Calculated properties

ZnAu2GeSe4 in No. 31 | HSE06 hybrid DFT | unit cell volume (Z = 2): 413.5 Å³ | volume per atom: 25.85 Å³
sodium lead manganese hydride (NaPbMnH6) in No. 216 | WC | unit cell volume: 375.3 Å³ | number of atoms in the cell: 36 | volume per atom: 10.42 Å³
Mo-Co-Pt compound MoCoPt2 in No. 63 | SevenNet-0 (machine-learned potential) | unit cell volume (Z = 4): 231.5 Å³ | volume per atom: 14.47 Å³
GaCuGeS4 in No. 82 | HSE06 hybrid DFT | unit cell volume: 285.3 Å³ | number of atoms in the cell: 14
PbBi in Fm-3m | WC | unit cell volume: 263.1 Å³ | number of formula units Z: 4 | volume per atom: 32.89 Å³
lead cobalt magnesium oxide (Pb2CoMgO4) in No. 123 | MACE-MPA-0 (machine-learned potential) (remark: doubtful: it relaxed to a cell whose proportions differ from the given one's by over 8%) | unit cell volume (Z = 1): 128.5 Å³
Ta-Pd compound TaPd3 in No. 194 | EAM (force field) | unit cell volume: 125.6 Å³ | number of atoms in the cell: 8
ordered Ba0.5Sr0.5Dy2O4 in No. 26 | PBE0 | unit cell volume: 422.0 Å³ | number of atoms in the cell: 28 | volume per atom: 15.07 Å³
Ba2Sr2AsSbI2 in P2/m | r²SCAN+D3(BJ)-ATM | unit cell volume (Z = 1): 327.4 Å³
silicon arsenide (SiAs) in No. 164 | r²SCAN+rVV10 | unit cell volume: 91.68 Å³ | number of formula units Z: 2 | volume per atom: 22.92 Å³
potassium tetrafluoroargentate(III) (KAgF4) in No. 140 | r²SCAN+rVV10 | unit cell volume (24 atoms): 381.6 Å³ | volume per atom: 15.90 Å³
W2Si in Fddd | DFT (PBEsol) | unit cell volume: 686.4 Å³ | number of formula units Z: 16
cubic antiperovskite lithium oxychloride | r2SCAN meta-GGA | unit cell volume (Z = 1): 57.05 Å³
Ba2Ca2SiGeSe8 in Pm | HSE06 hybrid DFT | unit cell volume (14 atoms): 403.3 Å³
LiAlO2 in I41/amd | r2SCAN meta-GGA | unit cell volume (Z = 4): 124.2 Å³
gadolinium aluminum germanide (Gd3Al2Ge2) in No. 63 | PBE+U | unit cell volume (Z = 4): 648.2 Å³ | volume per atom: 23.15 Å³
demicheleite-(Br) (bismuth sulfobromide) in No. 62 | r²SCAN+D3(BJ) | unit cell volume: 329.5 Å³ | number of atoms in the cell: 12
Sc2TaNbO8 in I-4 | DFT (PBEsol) | unit cell volume: 257.2 Å³ | number of formula units Z: 2
ordered ZrAgSi1.25Ge0.75 in No. 121 | DFT (PBEsol) | unit cell volume: 542.3 Å³ | number of atoms in the cell: 32 | volume per atom: 16.95 Å³
Sn2ZnSr2OS6 in No. 113 | DFT (PBEsol) | unit cell volume (24 atoms): 581.8 Å³
Sc-Mn-Fe-Co compound ScMnFe3Co in No. 160 | DFT (PBEsol) | unit cell volume (hexagonal axes, Z = 3): 226.3 Å³
indium gallium telluride (InGaTe3) in No. 36 | rev-vdW-DF2 | unit cell volume (Z = 4): 648.8 Å³
Hf2NiSi2 in C2/m | r2SCAN meta-GGA | unit cell volume: 309.1 Å³ | number of atoms in the cell: 20 | volume per atom: 15.46 Å³
Cu-Bi compound CuBi3 in No. 2 | r²SCAN+rVV10 | unit cell volume: 2354 Å³ | number of formula units Z: 20
LaGa3Al in I4mm | DFT (PBEsol) | unit cell volume: 202.0 Å³ | number of atoms in the cell: 10
Co-Cu-Sn compound CoCu2Sn2 in No. 187 | r²SCAN+rVV10 | unit cell volume (Z = 1): 79.23 Å³
Cs3Na2LiSb2 in P63/mmc | r2SCAN meta-GGA | unit cell volume: 664.8 Å³ | number of formula units Z: 2
strontium tin ruthenium oxide (Sr2SnRuO6) in No. 87 | DFT (PBEsol) | unit cell volume (Z = 2): 252.2 Å³
CdZnTe2 in I-42d | Stillinger-Weber (force field) | unit cell volume: 497.0 Å³ | number of formula units Z: 4
ordered In0.8Al0.2Sb in No. 44 | DFT (PBEsol) | unit cell volume (20 atoms): 670.3 Å³
Ta-Al-Co compound TaAlCo4 in No. 216 | r2SCAN meta-GGA | unit cell volume (24 atoms): 283.8 Å³
rhenium nitride (Re3N) in No. 187 | PET-OMAD-S (machine-learned potential) | unit cell volume (Z = 1): 48.36 Å³ | volume per atom: 12.09 Å³